Ni4Ir (#87); PBEsol+DMFT; electronic specific-heat coefficient γ: 37.830 mJ/(mol K²)
Mo4C3Si (#25); PBEsol+DMFT; electronic specific-heat coefficient γ: 7.072 mJ/(mol K²)